{"compound": "Sm2SbO2", "space_group": "I4/mmm", "method": "DFT-PBEsol", "volume of the unit cell (10 atoms) [Å³]": 201.8, "volume per atom [Å³]": 20.18}
{"compound": "rock-salt SrTe", "space_group": "Fm-3m", "method": "DFT-PBEsol", "cell volume V (8 atoms) [Å³]": 289.5}
{"compound": "Cu3TaSe2S2", "space_group": "Cmm2", "method": "DFT-r2SCAN", "conventional cell volume [Å³]": 347.2, "number of atoms in the cell": 16}
{"compound": "SrCaNCl", "space_group": "R-3m", "method": "r²SCAN+rVV10", "cell volume V (hexagonal axes, Z = 6) [Å³]": 494.6}